Simulation summary

Within PET-MAD-S 1.6 (machine-learned potential), LiNaBi2Se4 (P2/m) is found to have a shear modulus (Hill average) of 23.46 GPa, a Young's modulus (Hill average) of 57.94 GPa, a Poisson's ratio (Hill average) of 0.235, a longitudinal speed of sound in a polycrystal of 3.314 km/s, a transverse speed of sound in a polycrystal of 1.951 km/s and an elastic Debye temperature of 218.1 K.